First-principles data

LiAtO3 [P63, no. 173]
functional: r2SCAN meta-GGA
mean Li Bader volume: 2.9 Å³
mean At Bader volume: 16.1 Å³
mean O Bader volume: 14.7 Å³

Sr4Al3Sn [Pmm2, no. 25]
functional: r2SCAN meta-GGA
mean Sr Bader volume: 23.8 Å³
mean Al Bader volume: 41.7 Å³
mean Sn Bader volume: 51.9 Å³

Ta4NiB [P4/mcc, no. 124]
functional: r2SCAN meta-GGA
mean Ta Bader volume: 15.3 Å³
mean Ni Bader volume: 14.1 Å³
mean B Bader volume: 11.5 Å³

C8H6BrN3O [P-1]
functional: r²SCAN+rVV10
mean C Bader volume: 9.7 Å³
mean H Bader volume: 5.8 Å³
mean O Bader volume: 17.0 Å³
mean N Bader volume: 14.1 Å³
mean Br Bader volume: 34.8 Å³

K4AuBr3 [Cmmm]
functional: r²SCAN+rVV10
mean K Bader volume: 21.9 Å³
mean Au Bader volume: 50.9 Å³
mean Br Bader volume: 47.7 Å³

Ba2TbSbO6 [Fm-3m]
functional: r2SCAN meta-GGA
mean Ba Bader volume: 23.0 Å³
mean Tb Bader volume: 13.1 Å³
mean Sb Bader volume: 8.7 Å³
mean O Bader volume: 13.9 Å³

Cs3K2UO6 [C2/m, no. 12]
functional: r2SCAN meta-GGA
mean Cs Bader volume: 33.1 Å³
mean K Bader volume: 19.9 Å³
mean U Bader volume: 14.2 Å³
mean O Bader volume: 16.9 Å³

Fe3Ge2 [R-3m, no. 166]
functional: r2SCAN meta-GGA
mean Fe Bader volume: 11.3 Å³
mean Ge Bader volume: 17.5 Å³

Ba2NpSe2S2 [I4/mmm, no. 139]
functional: r²SCAN+rVV10
mean Ba Bader volume: 29.4 Å³
mean Np Bader volume: 18.2 Å³
mean Se Bader volume: 44.0 Å³
mean S Bader volume: 28.2 Å³

Ca2PdSb [P21/m, no. 11]
functional: r²SCAN+rVV10
mean Ca Bader volume: 15.3 Å³
mean Pd Bader volume: 34.0 Å³
mean Sb Bader volume: 40.9 Å³

C6H15ClN4O2 [P1, no. 1]
functional: r²SCAN+rVV10
mean C Bader volume: 6.5 Å³
mean H Bader volume: 4.4 Å³
mean O Bader volume: 16.1 Å³
mean N Bader volume: 14.8 Å³
mean Cl Bader volume: 35.6 Å³

Ti5Ru4In [P4/mmm]
functional: r2SCAN meta-GGA
mean Ti Bader volume: 9.9 Å³
mean Ru Bader volume: 20.1 Å³
mean In Bader volume: 23.5 Å³

Na3In3GeO8 [R-3m, no. 166]
functional: r2SCAN meta-GGA
mean Na Bader volume: 8.1 Å³
mean In Bader volume: 12.1 Å³
mean Ge Bader volume: 6.5 Å³
mean O Bader volume: 15.1 Å³

SrMgRhZn2 [P4/mmm, no. 123]
functional: r2SCAN meta-GGA
mean Sr Bader volume: 21.8 Å³
mean Mg Bader volume: 10.8 Å³
mean Rh Bader volume: 34.8 Å³
mean Zn Bader volume: 23.6 Å³

BiRh2O5 [Pnma, no. 62]
functional: r2SCAN meta-GGA
mean Bi Bader volume: 15.8 Å³
mean Rh Bader volume: 11.4 Å³
mean O Bader volume: 10.6 Å³

Mg3Ni8Sn [R3m]
functional: r2SCAN meta-GGA
mean Mg Bader volume: 5.5 Å³
mean Ni Bader volume: 15.0 Å³
mean Sn Bader volume: 19.1 Å³

K2SnBr6 [P21/c, no. 14]
functional: r²SCAN+rVV10
mean K Bader volume: 22.1 Å³
mean Sn Bader volume: 14.5 Å³
mean Br Bader volume: 38.1 Å³

LaY3Al8 [R3m, no. 160]
functional: r2SCAN meta-GGA
mean La Bader volume: 23.2 Å³
mean Y Bader volume: 17.3 Å³
mean Al Bader volume: 21.8 Å³

AuIn6Ge2 [P-62m]
functional: r2SCAN meta-GGA
mean Au Bader volume: 25.4 Å³
mean In Bader volume: 22.9 Å³
mean Ge Bader volume: 24.5 Å³

FePd6In [P4/mmm, no. 123]
functional: r2SCAN meta-GGA
mean Fe Bader volume: 10.8 Å³
mean Pd Bader volume: 16.0 Å³
mean In Bader volume: 14.6 Å³

CaGaI3 [C2/m, no. 12]
functional: r²SCAN+rVV10
mean Ca Bader volume: 14.6 Å³
mean Ga Bader volume: 24.4 Å³
mean I Bader volume: 51.6 Å³

Mg2Zn2As3 [C2/m]
functional: r2SCAN meta-GGA
mean Mg Bader volume: 6.6 Å³
mean Zn Bader volume: 14.6 Å³
mean As Bader volume: 31.4 Å³

Ba2ZnP2 [Cmc21, no. 36]
functional: r²SCAN+rVV10
mean Ba Bader volume: 28.8 Å³
mean Zn Bader volume: 17.9 Å³
mean P Bader volume: 36.1 Å³

SrZrBi [P4/nmm, no. 129]
functional: r²SCAN+rVV10
mean Sr Bader volume: 21.5 Å³
mean Zr Bader volume: 23.4 Å³
mean Bi Bader volume: 46.0 Å³